DFT results

Calculations on MoRu [P-6m2] with PET-OMat-S (machine-learned potential) yield a unit cell volume (2 atoms) of 29.47 Å³.